{"compound": "HfSiTe", "space_group": "I4/mmm, tetragonal", "system": "spin-orbit: if heavy", "method": "the Boltzmann equation for a metal (on r2SCAN's electron-phonon coupling, with PBEsol's spin-orbit correction)", "ρph(300 K) from r2SCAN with any SOC correction [μΩ-cm]": 27.13, "e-ph-limited resistivity at 300 K, minimised over current direction [μΩ-cm]": 18.36, "resistivity anisotropy ρ_max/ρ_min": 33.04, "electron MFP at 300 K (r²SCAN, incl. SOC correction if any) [nm]": 19.6, "Drude relaxation time at 300 K (r2SCAN, with any spin-orbit correction) [fs]": 21.7, "r2SCAN square-wire resistivity ρ (w = 8 nm, T = 300 K, any SOC correction included) [μΩ-cm]": 44.2}
{"compound": "Al₆RuMo₄B₄", "space_group": "Immm, orthorhombic", "system": "spin-orbit: if heavy", "method": "phonons alone in r2SCAN, at 300 K", "ρph(300 K) from r2SCAN with any SOC correction [μΩ-cm]": 30.26, "electron MFP at 300 K (r²SCAN, incl. SOC correction if any) [nm]": 11.7}